hexagonal zinc thioindate (P3m1) by r2SCAN+rVV10 -> cell volume 158.9 Å³, number of atoms in the cell 7, volume per atom 22.70 Å³
Ba$_{2}$InSbSe$_{5}$ (Cmc2$_{1}$) by revPBE+D3 -> unit-cell volume 1050 Å³, number of atoms in the cell 36